Calculated properties

r2SCAN+rVV10 with HSE06 band edges predicts that an O atom occupying a Te lattice site (OTe) in zinc-blende ZnTe (in the growth environment that most promotes this defect) has a formation energy with Fermi level in mid gap of 1.93 eV.

HSE06 hybrid DFT gives a Mn atom occupying a Si site (MnSi) in Si2N2O glass (remark: this method missed its lab check in oxides; a learned potential made the glass) a standard deviation over sites of the vertical level above valence band (charge +1 to 0) of 0.22 eV, a standard deviation over sites of the vertical level above valence band (charge 0 to -1) of 0.44 eV, a standard deviation over sites of the vertical level above valence band (charge -1 to 0) of 0.38 eV, a standard deviation over sites of the vertical level above valence band (charge -1 to -2) of 0.52 eV and a standard deviation over sites of the vertical level above valence band (charge -2 to -1) of 0.32 eV.

r2SCAN meta-GGA gives CoNiB in Fdd2, orthorhombic an electrons per atom (filled shells, Co 3d) of 7.9, a band centre from the Fermi level (filled shells, Co 3d) of -2.20 eV, an electrons per atom (filled shells, Ni 3d) of 8.8, a band centre from the Fermi level (filled shells, Ni 3d) of -1.99 eV, an electrons per atom (filled shells, B 2p) of 2.7 and a band centre from the Fermi level (filled shells, B 2p) of -4.39 eV.

r2SCAN meta-GGA gives Ti6Ga2O in Fm-3m, cubic a formation energy of -0.95 eV/atom.

r2SCAN meta-GGA predicts that langasite in P3, trigonal has a highest phonon frequency of 989 cm-1, a highest longitudinal phonon frequency at gamma of 983 cm-1, a mean phonon frequency of 366 cm-1, a Debye temperature of the mean phonon frequency of 701 K, a widest phonon gap of 99 cm-1 and a zero point energy of 68.0 meV/atom.

r2SCAN meta-GGA gives MgTi4GaC2 in P-6m2, hexagonal a resistivity times mean free path along worst axis of 46.9 ×10⁻¹⁶ Ω m².

r2SCAN meta-GGA gives CsKPdF6 in P3m1, trigonal a mean Bader basin volume (Cs) of 31.8 Å³, a mean Bader basin volume (K) of 21.2 Å³, a mean Bader basin volume (Pd) of 10.3 Å³ and a mean Bader basin volume (F) of 15.5 Å³.

r2SCAN+rVV10 gives C14H10CuN2O11Sr in P-1, triclinic an electrons per atom (filled shells, Cu 3d) of 9.2, a band centre from the valence band top (filled shells, Cu 3d) of -1.82 eV, an electrons per atom (filled shells, C 2p) of 2.3, a band centre from the valence band top (filled shells, C 2p) of -5.34 eV, an electrons per atom (filled shells, O 2p) of 4.8 and a band centre from the valence band top (filled shells, O 2p) of -3.40 eV.

r2SCAN with HSE06 band edges gives Cd on S's site in rock-salt CdS in Fm-3m (in the growth that favours it most) a formation energy with Fermi level at valence band top (charge +2) of -1.38 eV, a formation energy with Fermi level at valence band top (charge +1) of -0.16 eV and a formation energy with Fermi level at valence band top (charge 0) of 1.07 eV.

HSE06 with spin–orbit coupling predicts that conduction electrons in zinc hexafluoroantimonate in P-1, triclinic has a Seebeck coefficient at 600 K (doping 1e+18 per cm³) of -532 μV/K, a Seebeck coefficient at 600 K (doping 1e+19 per cm³) of -336 μV/K, a Seebeck coefficient at 600 K (doping 1e+20 per cm³) of -154 μV/K and a Seebeck coefficient at 600 K (doping 1e+21 per cm³) of -38 μV/K.

r2SCAN shifted to the HSE06 gap with spin–orbit coupling gives Pb2Bi2Se2S3 in P-3m1 a refractive index at 589 nm (across c) of 5.11 and a refractive index at 589 nm (along c) of 5.20.

r2SCAN+rVV10 predicts that Cmcm CrB(010) on Im-3m V(100) has a work of separation of 7.06 J/m², a shortest distance across of 2.24 Å and a contact potential of 0.228 eV.

HSE06 with spin–orbit coupling predicts that In0.125Al0.875As0.0625Sb0.9375/In0.0625Al0.25Ga0.6875As0.375Sb0.625 grown on GaSb(110) has an electron barrier from the first layer into the second of -0.671 eV, a hole barrier from the first layer into the second of -0.116 eV, a calculated first layer's gap of 1.324 eV and a calculated second layer's gap of 0.538 eV.

r2SCAN with spin–orbit coupling gives p-type carriers in sodium pentasulfide in Pnma, orthorhombic a Seebeck coefficient at 300 K (doping 1e+18 per cm³) of 643 μV/K, a Seebeck coefficient at 300 K (doping 1e+19 per cm³) of 445 μV/K, a Seebeck coefficient at 300 K (doping 1e+20 per cm³) of 252 μV/K and a Seebeck coefficient at 300 K (doping 1e+21 per cm³) of 78 μV/K.

r2SCAN+rVV10 predicts that Bi(0001) on top of MoB(112) (α-MoB structure) has a work of separation of 1.06 J/m², a contact angle of 0 degrees and a spacing of 2.18 Å.

r2SCAN shifted to the HSE06 gap predicts that SrHf(BO3)2 in R-3, rhombohedral has an onset of direct absorption at 1 per μm of 7.20 eV, a calculated onset above band gap of 0.11 eV, an onset of direct absorption at 10 per μm of 7.58 eV, a direct absorption at 589 nm of 0.00 per μm and an efficiency of an ideal solar cell 0.5 μm thick by direct absorption of 0.0 %.

r2SCAN+rVV10 gives C49 ZrSi2(010) grown on monoclinic Ba2ZnO3(001) (remark: this method failed a lab check: work of separation) a work of separation of 1.68 J/m².

r2SCAN+rVV10 predicts that Ca2AgSb in Fm-3m, cubic has a shear modulus of 29.6 GPa, a Young's modulus of 72.9 GPa, a Poisson ratio of 0.23, a density of 4.92 g/cm³, a hydrostatic bulk modulus of 45.2 GPa and a universal anisotropy index of 0.04.

r2SCAN with HSE06 band edges gives an As atom occupying a Zn lattice site (AsZn) in B4 zinc oxide (in the growth environment that most promotes this defect) (remark: further charges may be stable) a formation energy with Fermi level in mid gap of 0.40 eV.

r2SCAN shifted to the HSE06 gap gives Li2Rh2US6 in C2/m, monoclinic a refractive index at long wavelengths of 2.90, an electronic permittivity of 8.42, a refractive index at 589 nm of 3.34, a birefringence at long wavelengths of 0.504, a birefringence at 589 nm of 1.102 and an onset of direct absorption at 1 per μm of 1.85 eV.

r2SCAN meta-GGA gives Mn5PdS8 in F-43m, cubic a unscreened plasma energy of free electrons of 2.08 eV, a lowest plasmon of 20.28 eV, a sunlight absorbed by an opaque piece of 59 %, a daylight through a 10 nm film of 45 % and a mean interband ε2 from 800 to 2500 nm of 15.

r2SCAN+U predicts that InCrSbO6 in P42nm has a gap slope with pressure of 7.7 meV/GPa, a calculated gap slope with log volume of -1.63 eV, a calculated least direct gap slope with log volume of -1.65 eV, a log moment slope with log volume of 0.74 and a hydrostatic bulk modulus of 213 GPa.

r2SCAN+rVV10 gives RbLiIrCl6 in P312, trigonal an effective density of valence states at 300 K of 1.5e+20 per cm³, a distance to the next valence band of its spin of 0.08 eV and a distance to the valence top of the other spin of 0.18 eV.

r2SCAN meta-GGA predicts that tetragonal hafnium dihydride has an elastic constant (C11) of 249 GPa, an elastic constant (C12) of 110 GPa, an elastic constant (C13) of 123 GPa, an elastic constant (C33) of 188 GPa, an elastic constant (C44) of 39.4 GPa and an elastic constant (C66) of 2.6 GPa.